{"compound": "trigonal NO2Tl", "space_group": "P3_121, trigonal", "method": "r2SCAN shifted to the HSE06 gap", "ordinary index no at 589 nm (E ⊥ c)": 2.07, "real part of the refractive index for E ∥ c at 589 nm": 2.16}
{"compound": "monoclinic Be2Cs2PbSe4", "space_group": "C2/m, monoclinic", "method": "r2SCAN+rVV10 shifted to the HSE06 gap", "principal refractive index at 589 nm (axis inclined 36° to c)": 2.49, "refractive index nb at 589 nm": 2.61, "refractive index for 589 nm light polarised at an angle of 16° to the a-axis": 2.83}